Formula; Space group; Case; Functional; Remark; Result
rhombohedral Rh3 Si1 Zr2; R-3m; -; r2SCAN; -; bulk modulus 205 GPa
GeSi2; P63/mmc; neutral Ge vacancy, 36-atom cell, Si-rich; LDA; doubtful: it includes the strain energy of another functional's geometry; ΔEf 2.54 eV
non-crystalline In0.41Sn0.36Al0.23O1.68; -; -; r2SCAN+rVV10; "a learned potential made the glass; this method failed its lab check; its conductivities tend to be low"; Allen–Feldman thermal conductivity κAF at T = 600 K 0.910 W/m-K
VSnS2Se2; P-3m1; -; r2SCAN; -; net magnetic moment μ 0.17 μB/atom
hexagonal Cs5 Cu1 P2; P63/mmc; -; r2SCAN+rVV10; -; "convex hull distance ΔE_hull 0.0 meV per atom; crystal binding energy relative to isolated atoms 2.28 eV per atom; D_calc 4.28 g/cc"
monoclinic KFe(SO4)2·H2O; P21/m; -; r2SCAN+U; -; "rms vibrational amplitude of potassium along a single axis at T = 0 K 0.065 Å; rms vibrational amplitude of iron along a single axis at T = 0 K 0.043 Å; rms vibrational amplitude of hydrogen along a single axis at T = 0 K 0.159 Å; rms vibrational amplitude of sulfur along a single axis at T = 0 K 0.044 Å; rms vibrational amplitude of oxygen along a single axis at T = 0 K 0.067 Å"
rhombohedral K1 O2 Tl1; R-3m; hole transport; HSE06 + spin-orbit coupling; -; "thermoelectric power (TEP) at 900 K with doping of 1e+18 per cubic centimetre 886 uV/K; thermoelectric power (TEP) at 900 K with doping of 1e+19 per cubic centimetre 688 uV/K; thermoelectric power (TEP) at 900 K with doping of 1e+20 per cubic centimetre 489 uV/K; thermoelectric power (TEP) at 900 K with doping of 1e+21 per cubic centimetre 292 uV/K"
SrY4Se5; R-3m; -; r2SCAN; -; DOS within ~0.2 eV of EF 0.378 states/eV per atom
diamond cubic Si; Fd-3m; Bi on Si's site next to a vacancy of Si; HSE06; -; "(0/+) donor level above the valence band 0.19 eV; donor ionization energy (0/+) 0.95 eV; acceptor ionization energy (-/0) 0.75 eV; (-/0) acceptor level below the conduction band 0.39 eV"
SrAu2SiSe4; I222; -; r2SCAN and r2SCAN+rVV10; -; "refractive index for light polarized along the a axis 2.803; refractive index for light polarized along the b axis 2.432; refractive index for polarisation parallel to the c-axis 2.627"
tetragonal Ba5 Sb1; P4/mmm; -; r2SCAN; -; "Bader volume averaged over Ba sites 59.6 Å^3; Bader volume averaged over Sb sites 54.3 Å^3"
U2SiO8·2H2O; Fddd; electrons; r2SCAN + spin-orbit coupling; The electrons are so heavy that they may hop rather than move in bands, which the calculation assumes; "thermoelectric power (TEP) at 900 K with doping of 1e+18 per cubic centimetre -858 uV/K; thermoelectric power (TEP) at 900 K with doping of 1e+19 per cubic centimetre -660 uV/K; thermoelectric power (TEP) at 900 K with doping of 1e+20 per cubic centimetre -461 uV/K; thermoelectric power (TEP) at 900 K with doping of 1e+21 per cubic centimetre -261 uV/K"